Simulation summary

Compound  Symmetry  Method  Conventional cell volume (Z = 2) [Å³]  Volume per atom [Å³]
KBeSb  P63/mmc  DFT (PBEsol)  161.6  26.93